Simulation summary

NbSb in Cmcm by DFT (r2SCAN) → unit-cell volume 494.4 Å³, number of atoms in the cell 24, volume per atom 20.60 Å³
β-Ti3Au in Pm-3n by MACE-MPA-0 (machine-learned potential) → unit-cell volume 131.8 Å³, number of atoms in the cell 8, volume per atom 16.48 Å³
pilsenite (Bi4Te3) by PET-OMAD-S (machine-learned potential) → unit-cell volume (hexagonal axes) 705.1 Å³, number of formula units Z 3
AgFeO3 in Pnma by r2SCAN+U → unit-cell volume 229.2 Å³, number of formula units Z 4, volume per atom 11.46 Å³
Ca2Rh3Pt in R-3m by DFT (PBEsol) → unit-cell volume (hexagonal axes, Z = 3) 314.3 Å³
Cu2TeCl6 in R-3 by HSE06+D3 → unit-cell volume (hexagonal axes) 684.0 Å³, number of atoms in the cell 27
La3P2Te in Immm by DFT (r2SCAN) → unit-cell volume (Z = 2) 359.0 Å³
Rb in Im-3m by DFT (PBE) → unit-cell volume (2 atoms) 182.4 Å³
Ag4Sn in I4/m by DFT (PBEsol) → unit-cell volume (Z = 2) 178.1 Å³, volume per atom 17.81 Å³
VAgAu2 in P4/mmm by DFT (r2SCAN) → unit-cell volume (4 atoms) 66.96 Å³
potassium metagallate (KGaO2) in Pna21 by DFT (r2SCAN) → unit-cell volume (16 atoms) 244.6 Å³, volume per atom 15.29 Å³
Mg30CrSnO32 in P4/mmm by r2SCAN+U → unit-cell volume (Z = 1) 616.3 Å³, volume per atom 9.630 Å³
TaW3Mo4 in Pmm2 by r2SCAN+D3(BJ)-ATM → unit-cell volume (8 atoms) 129.2 Å³, volume per atom 16.15 Å³
Ba4N2BrI in R-3m by DFT (r2SCAN) → unit-cell volume (hexagonal axes) 734.4 Å³, number of formula units Z 3
MgCuLa in P-62m by r2SCAN+SOC → unit-cell volume 222.8 Å³, number of formula units Z 3
L12 LaPb3 in Pm-3m by DFT (PBE) → unit-cell volume (Z = 1) 123.2 Å³
WCrO6 in Cmmm by DFT (PBEsol) → unit-cell volume 662.7 Å³, number of atoms in the cell 48, volume per atom 13.81 Å³
In6P5Sb in P3m1 by PET-OMat-S (machine-learned potential) → unit-cell volume (12 atoms) 335.6 Å³
ZnPbO3 in R-3 by r2SCAN+rVV10 → unit-cell volume (hexagonal axes, 30 atoms) 364.2 Å³
Ru11Co in Pmm2 by DFT (PBE) → unit-cell volume 162.3 Å³, number of formula units Z 1
K4Na2Al2As3P in Cm by PET-OMat-S (machine-learned potential) → unit-cell volume 659.6 Å³, number of formula units Z 2
Cd2HgSTe2 in Imm2 by PET-MAD-S 1.6+D3(BJ) (machine-learned potential) → unit-cell volume 375.7 Å³, number of atoms in the cell 12, volume per atom 31.31 Å³
TiGeSi in F222 by MACE-MPA-0 (machine-learned potential) → unit-cell volume (24 atoms) 361.3 Å³
InBNAs in P3m1 by r2SCAN+rVV10 → unit-cell volume 64.49 Å³, number of formula units Z 1